[SevenNet-0 (machine-learned potential)] tetragonal ordered In0.5Al0.5N (space group I-42d, #122), -1.5% strain along the [001] axis, no transverse cell relaxation: energy relative to the unstrained cell = 1.930 meV/atom, uniaxial stress, positive in tension = -3.169 GPa
[HSE06] ordered Hf0.5Zr0.5O2 (space group Pc, #7), Y at the Hf position adjacent to Al at the Hf position, ordered alloy (remark: the host may rearrange around Al_Hf–Y_Hf(0)): binding energy (positive if they attract) (between neutral defects) = 1.34 eV
[HSE06] monoclinic C3H7BaN3O3S3 (space group P21/c, #14): theoretical least direct gap = 3.66 eV, theoretical band gap with spin-orbit coupling = 3.58 eV
[r2SCAN with HSE06 band edges] RbZn2(HPO4)(PO4) (space group P-1), Rb vacancy (remark: further charges may be stable): emission width at 300 K (electron capture at charge 0) = 0.76 eV
[r2SCAN] monoclinic Rh16Pt7Cu(201) (space group Cm, #8): surface energy = 2.47 J/m²
[r2SCAN] orthorhombic Y3Pd3Ga8 (space group Immm, #71): permittivity at 633 nm (ε1) = 0.85, permittivity at 633 nm (ε2) = 29
[r2SCAN+rVV10] rhombohedral ordered BaTe0.5Se0.5 (space group R-3m, #166): energy above hull = 12 meV/atom, cohesive energy = 4.66 eV/atom, density = 5.06 g/cm³, formation energy with spin-orbit coupling = -2.239 eV/atom
[r2SCAN] orthorhombic Hf2RuRh (space group Pmma, #51): field gradient Vzz (Ru) = 0.55 ×10²¹ V/m², field gradient's asymmetry (Ru) = 0.58, quadrupole coupling size (Ru) = 6.10 MHz, highest NQR line (Ru) = 1.73 MHz, field gradient Vzz (Rh) = 0.98 ×10²¹ V/m², field gradient's asymmetry (Rh) = 0.27